Compound; Space group; System; Theory; Remark; Result; lab value
tetragonal Pd-Pt-Ga compound Pd₄Pt₄Ga; I4/mmm; -; r²SCAN; metallic, and in good metals electrons carry most of the heat; "bulk over shear modulus 3.87; longitudinal sound speed 4.34 km/s; transverse sound speed 1.90 km/s; mean sound speed 2.15 km/s; Debye temperature 260 K; minimum lattice thermal conductivity 0.75 W/(m K)"; -
rhombohedral Y-Pd-Pt compound Y₄PdPt₂; R3̄m; -; r²SCAN; metallic, and in good metals electrons carry most of the heat; "bulk over shear modulus 3.10; longitudinal sound speed 3.91 km/s; transverse sound speed 1.86 km/s; mean sound speed 2.09 km/s; Debye temperature 217 K; minimum lattice thermal conductivity 0.51 W/(m K)"; -
monoclinic V₂O₃(SeO₃)₂; P2₁/c; Mn_{V} defect, at (0.04, 0.17, 0.43) on a 4e lattice site; r2SCAN+rVV10 with HSE06 band edges; further charges may be stable; "unpaired electrons (charge +1) 1; unpaired electrons (charge 0) 2; unpaired electrons (charge -1) 3"; -
rhombohedral TlBiSeS; R3m; -; r2SCAN+rVV10; -; volume 28.1 Å³ per atom; -
amorphous Ta₅.₂Ti₃.₉Te₂₃.₄O₆₇.₅; -; -; r2SCAN+rVV10; a learned potential made the glass; "density 5.785 g/cm³; Young's modulus 59.255 GPa; mean coordination of the cations 4.559; mean bond length 1.966 Å; formation energy -1.699 eV/atom"; -
trigonal rubidium actinium neptunium oxide Rb₃AcNp₂O₉; P3̄m1; -; HSE; -; calculated band gap 3.61 eV; -
tetragonal Co-Nb-V compound Co₄NbV₃; I4/mmm; -; GGA-PBEsol; -; lowest optical phonon at the zone centre (negative if imaginary) 92.37 cm⁻¹; -
In0.9375Ga0.0625Sb/In0.6875Al0.3125P0.1875Sb0.8125 on In0.9375Ga0.0625Sb(001); -; -; HSE06 with spin–orbit coupling; -; "electron barrier from the first layer into the second 0.193 eV; hole barrier from the first layer into the second 0.068 eV; calculated first layer's gap 0.063 eV; calculated second layer's gap 0.324 eV"; -
β-Y2Si2O7; C2/m; +0.75% biaxial strain in the (100) plane; r²SCAN; -; "lowest optical phonon at the zone centre (negative if imaginary) 112.2 cm⁻¹; mean electronic relative permittivity 3.051; long-wavelength refractive index (mean over directions) 1.747"; unstrained Y2Si2O7 (phase not stated): refractive index = 1.731 (at 589 nm, least principal value)
La3YO4Br2I2; I4mm; -; DD-r2SCANH; -; calculated band gap 5.53 eV; -
orthorhombic Ba-Rh-Sn compound BaRh₂Sn₂; Fddd; -; r²SCAN; -; "absorption of a small sphere in water (400 to 700 nm) 23 μm²/μm³; absorption of a small sphere in water (700 to 1350 nm) 9.3 μm²/μm³"; -
tetragonal K₂MgSiS₄; I4̄2m; -; HSE06+BSE; -; "binding energy of the lowest direct exciton 0.570 eV; refractive index at 589 nm with excitons 2.224"; -
orthorhombic Sr-Ag-Au compound Sr₂Ag₃Au; Fmmm; -; r²SCAN; -; "width of hyperbolic range 0.00 eV; mean interband ε2 from 800 to 2500 nm 16"; -
orthorhombic Ni-Fe-Co compound Ni₃Fe₂Co; Amm2; -; MEAM (force field); -; lowest optical phonon at the zone centre (negative if imaginary) -48.54 cm⁻¹; -
Li4InAsO6; C2; O vacancy, site 4c at 0.22 0.15 0.28; r2SCAN with HSE06 band edges; further charges may be stable; "zero phonon line (hole capture at charge 0) 2.54 eV; relaxation energy (hole capture at charge 0) 1.36 eV; mean phonon energy (hole capture at charge 0) 54 meV; lower bound on the Huang Rhys factor (hole capture at charge 0) 25.0; classical barrier to nonradiative capture (hole capture at charge 0) 0.26 eV; emission peak if radiative (hole capture at charge 0) 1.19 eV"; -
Cs4KBaNi6O12; P-1; temperature: 300; r2SCAN+U; without scattering by spins; "lattice thermal conductivity in its best direction at 300 K by the Boltzmann equation in r2SCAN+U 3.49 W/(m K); mean lattice thermal conductivity with one isotope of each element at 300 K by the Boltzmann equation in r2SCAN+U 1.84 W/(m K); lattice thermal conductivity along a at 300 K by the Boltzmann equation in r2SCAN+U 1.08 W/(m K); lattice thermal conductivity along b at 300 K by the Boltzmann equation in r2SCAN+U 0.93 W/(m K); lattice thermal conductivity along c at 300 K by the Boltzmann equation in r2SCAN+U 3.49 W/(m K)"; -
orthorhombic Ba-Mg-Zn compound BaMgZn₂; Pnma; -; r²SCAN; -; "colour CIELAB (L*) 83; colour CIELAB (a*) -1; colour CIELAB (b*) 1; colour CIELAB (C*) 1"; -
ZrTiNi2Cu2Al2; P-4m2; (101) surface, ending in ZrTi over Ni and, on the other side, ending in Cu over Cu and 2 Al; r²SCAN; -; "mean surface energy 2.11 J/m²; mean tensile surface stress averaged over directions 3.3 N/m"; -
trigonal Ti-Fe-Al compound Ti₂Fe₄Al₃; P3̄m1; -; r2SCAN+DMFT at 600 K with a fixed double counting; -; "magnetic ions' share of the states at the poorer edge of the gap by DMFT, taken as 0 if there is no gap or a wide band sets it 0.00 %; mean lasting moment of the Fe atoms by DMFT 0.14 μB"; -
Mg₀.₃₇₅Cd₀.₆₂₅Te/CdTe heterojunction (substrate: CdTe(001)); -; -; HSE06 with spin–orbit coupling; -; "electron barrier from the first layer into the second -0.338 eV; hole barrier from the first layer into the second -0.227 eV; calculated first layer's gap 1.831 eV; calculated second layer's gap 1.266 eV"; -
orthorhombic strontium manganese zirconium sulfide Sr₂MnZrS₅; Cmc2₁; calculated at 300 K; r²SCAN; -; "median free path (heat carriers) 13 nm; median speed (heat carriers) 2.1 km/s; median lifetime (heat carriers) 7.0 ps"; -
Cs₂HgO₂ (001)/InP (100) interface, lattice match 2; -; -; r2SCAN+rVV10; -; "work of separation 0.561 J/m²; shortest distance across 2.23 Å; interface dipole -3.71 eV"; -
Pb3SnS4; R-3m; +1.2% biaxial strain in the (0001) plane; HISS; -; volume 26.2 Å³ per atom; -
rhombohedral lutetium scandium oxide Lu₃ScO₆; R3̄; Luᵢ defect; r2SCAN with HSE06 band edges; -; emission width at 300 K (hole capture at charge +2) 0.67 eV; -